DFT results

* Ti4WC4 [I4/m]: HSE06 hybrid DFT unit cell volume 197.6 Å³, number of atoms in the cell 18
* LuSi2TaO8 [I-4m2]: DFT (PBEsol) unit-cell volume 259.1 Å³, number of formula units Z 2